First-principles data

1. LuCo2Tl [Pmma, #51]: PBEsol, harmonic, at constant volume harmonic heat capacity at 298 K by PBEsol 96.0 J/(mol K)
2. LaY7O12 [I212121, #24]: r2SCAN vibrational entropy (50 K) 20 J/(mol K), vibrational entropy (100 K) 90 J/(mol K), vibrational entropy (200 K) 262 J/(mol K), vibrational entropy (298 K) 410 J/(mol K), vibrational entropy (600 K) 722 J/(mol K), vibrational entropy (1000 K) 968 J/(mol K)
3. Cu3Zn4Al [C2/m, #12]: r2SCAN energy above hull 37 meV/atom, cohesive energy 2.75 eV/atom, states at Fermi level 0.18 per eV per atom, unenhanced Sommerfeld coefficient 3.44 mJ/(mol K²), density 7.70 g/cm³
4. CuPdNi2 [P2/m, #10]: PBEsol+DMFT electronic heat capacity coefficient γ 69.16 mJ/(mol K²)
5. delafossite AgNiO2 [R-3m, #166]: PBEsol+DMFT electronic heat capacity coefficient γ 34.836 mJ/(mol K²)
6. NiCo2 [Fd-3m, #227]: PBEsol+DMFT electronic heat capacity coefficient γ 92.58 mJ/(mol K²)
7. Ba2GeS3F2 [Pnma, #62]: r2SCAN vibrational entropy (50 K) 28.0 J/(mol K), vibrational entropy (100 K) 85.6 J/(mol K), vibrational entropy (200 K) 185.6 J/(mol K), vibrational entropy (298 K) 255.2 J/(mol K), vibrational entropy (600 K) 388.8 J/(mol K), vibrational entropy (1000 K) 488.8 J/(mol K)
8. Rb3MnO3 [P21/c, #14]: r²SCAN+U vibrational entropy (50 K) 33.6 J/(mol K), vibrational entropy (100 K) 88.2 J/(mol K), vibrational entropy (200 K) 170.8 J/(mol K), vibrational entropy (298 K) 229.6 J/(mol K), vibrational entropy (600 K) 343.0 J/(mol K), vibrational entropy (1000 K) 430.5 J/(mol K)
9. LaCu5Ga2 [Immm, #71]: r2SCAN energy above hull 103 meV/atom, cohesive energy 3.84 eV/atom, states at Fermi level 0.42 per eV per atom, unenhanced Sommerfeld coefficient 8.00 mJ/(mol K²), density 7.69 g/cm³
10. Rb2CoMnS4 [Fddd, #70]: r²SCAN+rVV10 energy above hull 12 meV/atom, cohesive energy 3.82 eV/atom, states at Fermi level 0.14 per eV per atom, unenhanced Sommerfeld coefficient 2.56 mJ/(mol K²), density 3.35 g/cm³
11. Y6PdTe2 [P-62m, #189]: r²SCAN+rVV10 energy above hull 22 meV/atom, cohesive energy 4.86 eV/atom, states at Fermi level 0.84 per eV per atom, unenhanced Sommerfeld coefficient 17.82 mJ/(mol K²), density 6.12 g/cm³, formation energy with spin-orbit coupling -0.907 eV/atom
12. CoBe3 [Fm-3m, #225], double counting: fixed, bands: r2scan, kelvin: 600: r²SCAN+DMFT at 600 K with a fixed double counting magnetic ions' share of the states at the poorer edge of the gap by DMFT, taken as 0 if there is no gap or a wide band sets it 0.00 %, electronic heat capacity coefficient by DMFT 4.64 mJ/(mol K²)